DFT results

monoclinic Eu2GeOsO8 (space group #5)
functional: DFT (r2SCAN)
theoretical density: 7.58 g/cm^3